DFT results

Q: What does r2SCAN+D3(BJ) give for iodine on the selenium site (I_{Se}) in S3SeTiZr [P3m1] (1/4 substitution)?
A: The unit-cell parameter a is 3.592 Å, the unit-cell edge length c is 11.89 Å, the mean dopant-site bond length (CN = 3) is 2.842 Å and the lattice volume change on a per-atom basis is 2.277 %.

Q: What does PBEsol give for C2SiTi [P-4m2]?
A: The unit-cell parameter a is 3.170 Å, the unit-cell edge length c is 9.233 Å, the ρ_calc is 3.579 g/cm³ and the average nearest-neighbor distance ⟨dNN⟩ is 1.939 Å.

Task: estimate the PBEsol result for Li4Nb3Ti [Im-3m] (-3% (111) biaxial strain).
Answer: unit-cell parameter a 6.119 Å, ρ_calc 5.148 g/cm³, average nearest-neighbor distance ⟨dNN⟩ 2.616 Å, min. Li–1NN distance 2.616 Å, longest Li bond length in the first coordination shell 2.746 Å and perpendicular strain ε⊥ along the (111) normal 2.449 %

Q: What does PBEsol give for strontiofluorite (F2Sr) (pressure: 10 GPa)?
A: The unit-cell parameter a is 5.551 Å, the ρ_calc is 4.879 g/cm³, the average nearest-neighbor distance ⟨dNN⟩ is 2.403 Å, the min. F–1NN distance is 2.403 Å, the longest F bond length in the first coordination shell is 2.403 Å and the relative volume variation is -10.09 %.
Experimentally, F2Sr (Fm-3m) at ambient pressure has a = 5.8 Å (300 K) and a density of 4.24 g/cm³ (293 K).

Task: estimate the r2SCAN result for phosphorus on the nitrogen site (P_{N}) (next to 3 Hf and 3 Zr) in HfN3TiZr [P3m1] (8.33% P substitution).
Answer: unit-cell parameter a 3.207 Å, unit-cell edge length c 7.806 Å, mean dopant-site bond length (CN = 6) 2.424 Å and lattice volume change on a per-atom basis 4.628 %

Task: estimate the PBEsol result for RuSe2 [Pa-3] (pressure: 4.5 GPa).
Answer: unit-cell parameter a 5.868 Å, ρ_calc 8.515 g/cm³, average nearest-neighbor distance ⟨dNN⟩ 2.439 Å, min. Ru–1NN distance 2.439 Å, longest Ru bond length in the first coordination shell 2.439 Å and relative volume variation -2.574 %
Measurements on RuSe2 (C2 (pyrite type), Pa-3) at ambient pressure find a = 5.93 Å (diffraction). Measurements on RuSe2 (pyrite, Pa-3) at ambient pressure find a density of 8.25 g/cm³.

Q: What does PBEsol give for CdO6Sn2Zn [R3]?
A: The unit-cell parameter a is 5.409 Å, the unit-cell edge length c is 14.39 Å, the ρ_calc is 6.987 g/cm³ and the average nearest-neighbor distance ⟨dNN⟩ is 2.062 Å.

Task: estimate the PBE result for CPbSi6 [R3m].
Answer: unit-cell parameter a 7.555 Å, unit-cell edge length c 9.455 Å, ρ_calc 4.133 g/cm³, average nearest-neighbor distance ⟨dNN⟩ 2.185 Å and average distance between Pb and its 4 nearest neighbours 2.533 Å

Q: What does PBEsol give for NiAs-type PdSb (+1% (0001) biaxial strain)?
A: The unit-cell parameter a is 4.128 Å, the unit-cell edge length c is 5.516 Å, the ρ_calc is 9.308 g/cm³, the average nearest-neighbor distance ⟨dNN⟩ is 2.754 Å, the min. Sb–1NN distance is 2.754 Å and the longest Sb bond length in the first coordination shell is 2.754 Å.
In the lab, unstrained PdSb (NiAs type, P63/mmc) shows a = 4.078, c = 5.593 Å (298 K). In the lab, unstrained PdSb (sudburyite, P63/mmc) shows a density of 9.41 g/cm³ (calculated from X-ray cell).

Task: estimate the PBEsol result for rock-salt AsSn (pressure: 1.5 GPa).
Answer: unit-cell parameter a 5.675 Å, ρ_calc 7.036 g/cm³, average nearest-neighbor distance ⟨dNN⟩ 2.838 Å, min. Sn–1NN distance 2.838 Å, longest Sn bond length in the first coordination shell 2.838 Å and relative volume variation -1.935 %
When AsSn (B1, Fm-3m) at ambient pressure is measured, a = 5.716 Å.

Task: estimate the r2SCAN result for L11 CuPt [R-3m] (pressure: 6 GPa).
Answer: unit-cell parameter a 2.694 Å, unit-cell edge length c 12.70 Å, ρ_calc 16.15 g/cm³, average nearest-neighbor distance ⟨dNN⟩ 2.626 Å, min. Cu–1NN distance 2.626 Å and longest Cu bond length in the first coordination shell 2.694 Å
Experiment gives CuPt (L1_1 (rhombohedral, ordered), R-3m) at ambient pressure a = 2.7, c = 12.9 Å. Experiment gives CuPt (hongshiite, R-3m) at ambient pressure a density of 15.75 g/cm³.

Task: estimate the PBE result for AlC4SiTi6 [P-6m2] (pressure: 8 GPa).
Answer: unit-cell parameter a 3.035 Å, unit-cell edge length c 17.90 Å, ρ_calc 4.539 g/cm³, average nearest-neighbor distance ⟨dNN⟩ 2.193 Å, min. Ti–1NN distance 2.057 Å and longest Ti bond length in the first coordination shell 2.175 Å
In experiments on Ti3Si0.5Al0.5C2 (alloy, P63/mmc) at ambient pressure, the density is 4.35 g/cm³ (polycrystal, 298 K).